ordered Zn0.8Hg0.2Te (Imm2, #44); PBE+D3; unit-cell volume: 594.1 Å³; number of atoms in the cell: 20; volume per atom: 29.71 Å³
La2Pt2GaAs (Imm2, #44); PBEsol; cell volume V (12 atoms): 268.2 Å³; volume per atom: 22.35 Å³
Zn2Al2O5 (P21); r²SCAN; unit-cell volume: 720.0 Å³; number of atoms in the cell: 72
Na3LaBi2 (P-3m1, #164); r²SCAN+rVV10; unit-cell volume: 175.9 Å³; number of atoms in the cell: 6; volume per atom: 29.31 Å³